stannite Cu2HgSnSe4 in I-42m, electrons by r2SCAN with spin–orbit coupling (remark: The undoped crystal's own electrons and holes change the coefficient by 10 μV/K or more up to 10¹⁸ per cm³ at 300 K, up to 10¹⁹ at 600 K and up to 10²⁰ at 900 K, and the second set's often at heavier doping and lower temperature too. Those values hang on the gap, and on giving electrons and holes the same relaxation time. r2SCAN can close a real gap) -> thermoelectric power (TEP) at 900 K with doping of 1e+18 per cubic centimetre -74 μV K⁻¹, thermoelectric power (TEP) at 900 K with doping of 1e+19 per cubic centimetre -87 μV K⁻¹, thermoelectric power (TEP) at 900 K with doping of 1e+20 per cubic centimetre -126 μV K⁻¹